Be2PbZnTe4 (P3m1) / r2SCAN+D3(BJ) / unit-cell volume: 226.9 Å³ / number of formula units Z: 1
BiTiO3 (R-3c) / DFT-PBE / conventional cell volume (hexagonal axes): 375.2 Å³ / number of atoms in the cell: 30
L12 niobium trialuminide / DFT (r2SCAN) / unit cell volume: 62.55 Å³ / number of atoms in the cell: 4
Ti2RhC (P63/mmc) / DFT-PBEsol / cell volume V: 99.01 Å³ / number of atoms in the cell: 8